Computed values

When Cu2PbZrSe4 in Pm is calculated with GGA-PBEsol, the unit cell volume is 176.5 Å³ and the number of formula units Z is 1.
When SrGa2Sn3 in Pmn2_1 is calculated with r²SCAN, the unit cell volume is 668.2 Å³ and the number of formula units Z is 4.